Calculated properties

At the r2SCAN level, NaTbSe$_{2}$ (space group R-3m) (carriers: electrons, per-atom: 0.05) shows a r2SCAN-calculated critical temperature for superconductivity at an electron doping level of 0.05 per atom of 0.0 K, a r2SCAN-based critical temperature for superconductivity in anisotropic theory under n-type doping of 0.05 electrons per atom of 0.0 K, an e-ph coupling parameter for 0.05 excess electrons per atom using the r²SCAN functional of 0.18 and an ω$_{log}$ (r2SCAN, electron doping of 0.05 e/atom) of 13.5 meV.